Calculated properties

## LaAuCd (space group P-62m), gap: HSE06
r²SCAN, with independent particles results
thickness for an optical density of 3 at 193 nm: 68 nm
film's refractive index n at 193 nm: 1.28
film's extinction coefficient k at 193 nm: 1.63